1. O5 V1 W1 (I4mm): DFT (r2SCAN) unit cell volume 231.7 Å³, number of formula units Z 2